Simulation summary

We ran r2SCAN with HSE06 band edges on a Zn atom occupying a Mg lattice site in rhombohedral cesium magnesium hydride CsMgH3 (R-3m, No. 166) (3b lattice site, (x, y, z) = (0, 0, 0.5), host decomposition phases as chemical reservoirs) and found that its E_f(q = +2, EF = E_VBM) is -2.22 eV, its E_f(q = 0, EF = E_VBM) is 1.30 eV and its E_f(q = -1, EF = E_VBM) is 5.71 eV. We ran r2SCAN+rVV10 with HSE06 band edges on N on O's site in C12H10MgO5S (C2/c) (site 8f at 0.02 0.24 0.97, in equilibrium with the phases into which the crystal would decompose) and found that its E_f(q = 0, EF = E_VBM) is 3.18 eV and its E_f(q = -1, EF = E_VBM) is 4.80 eV. When a vacant Mg site in tetragonal Ag2MgGeS4 (I-4, No. 82) (at the chemical potential limit most favorable to the defect) is calculated with r2SCAN with HSE06 band edges (remark: further charges may be stable), the E_f(q = +4, EF = E_VBM) is 1.83 eV, the E_f(q = +3, EF = E_VBM) is 1.46 eV, the E_f(q = +2, EF = E_VBM) is 0.87 eV, the E_f(q = +1, EF = E_VBM) is 1.50 eV, the E_f(q = 0, EF = E_VBM) is 1.62 eV and the E_f(q = -2, EF = E_VBM) is 3.49 eV. We ran r2SCAN with HSE06 band edges on a vacant O site in triclinic CaGeO3 (calcium metagermanate) (P-1, No. 2) (Wyckoff 2i, x = 0.36, y = 0.88, z = 0.62, growth conditions giving the defect its lowest formation energy) (remark: further charges may be stable) and found that its E_f(q = +2, EF = E_VBM) is -3.82 eV and its E_f(q = 0, EF = E_VBM) is 0.56 eV. We ran r2SCAN with HSE06 band edges on the O self-interstitial in rhombohedral rubidium samarium oxide RbSmO2 (R-3m, No. 166) (at the chemical potential limit most favorable to the defect) and found that its E_f(q = 0, EF = E_VBM) is 1.70 eV, its E_f(q = -1, EF = E_VBM) is 5.03 eV and its E_f(q = -2, EF = E_VBM) is 8.06 eV. We ran r2SCAN+rVV10 with HSE06 band edges on C vacancy in C15H13ClN2O2S (P-1) (site 2i at 0.24 0.99 0.43, in equilibrium with the phases into which the crystal would decompose) (remark: further charges may be stable) and found that its E_f(q = +1, EF = E_VBM) is 1.06 eV and its E_f(q = 0, EF = E_VBM) is 0.18 eV. We ran r2SCAN+rVV10 with HSE06 band edges on Sb vacancy in InAl4Sb5 (Imm2) (site 2b at 0 0.5 0.22, in the growth that favours it most) (remark: further charges may be stable) and found that its E_f(q = +3, EF = E_VBM) is 2.79 eV, its E_f(q = +2, EF = E_VBM) is 2.73 eV, its E_f(q = +1, EF = E_VBM) is 1.89 eV, its E_f(q = 0, EF = E_VBM) is 2.52 eV, its E_f(q = -1, EF = E_VBM) is 3.02 eV and its E_f(q = -2, EF = E_VBM) is 4.29 eV. When interstitial H in cubic Zn4P6N12S (I-43m, No. 217) (at the chemical potential limit most favorable to the defect) is calculated with r2SCAN with HSE06 band edges, the E_f(q = +1, EF = E_VBM) is -1.05 eV, the E_f(q = 0, EF = E_VBM) is 3.18 eV and the E_f(q = -1, EF = E_VBM) is 6.49 eV.